Simulation summary

ordered Si0.5Ge0.125Sn0.375 in P2, no. 3, uniaxial strain ∥ [001]: -1.2% by r²SCAN => maximum distance from Sn to its first-shell neighbors 2.725 Å, average Poisson strain 0.350 %
SnTiO3 in P21/m, no. 11, -1.2% biaxial strain parallel to (010) by r2SCAN+rVV10 => maximum distance from Sn to its first-shell neighbors 2.252 Å, ε_⊥ (normal to the (010) plane) 0.593 %